First-principles data

r2SCAN meta-GGA predicts that C3 Cd1 N3 Na1 S3 (space group P6₃/m, no. 176) has a conventional cell volume of 589.6 Å³ and a number of formula units Z of 2. GGA-PBE predicts that P2 Si1 Zn1 (space group Pmn2₁, no. 31) has a unit cell volume (Z = 2) of 156.2 Å³. r²SCAN+rVV10 predicts that SO (space group P31) has a volume of the unit cell of 239.2 Å³ and a number of atoms in the cell of 12. GGA-PBEsol gives As1 Ga2 Sb1 (space group Imm2, no. 44) a cell volume V (32 atoms) of 865.4 Å³ and a volume per atom of 27.04 Å³. GGA-PBEsol predicts that ZrSiO4 (space group P2) has a unit cell volume (18 atoms) of 303.0 Å³ and a volume per atom of 16.83 Å³. MACE-MPA-0 (machine-learned potential) predicts that Bi1 Co4 In4 Sb3 (space group P-43m, no. 215) has a unit cell volume of 242.9 Å³ and a number of formula units Z of 1. HSE06 hybrid DFT gives Ca1 Fe1 N1 P1 (space group P4/nmm, no. 129) a volume of the conventional unit cell of 105.5 Å³ and a number of formula units Z of 2. r2SCAN meta-GGA gives Bi1 Sb2 Sc4 (space group I-42d, no. 122) a unit-cell volume (28 atoms) of 677.0 Å³.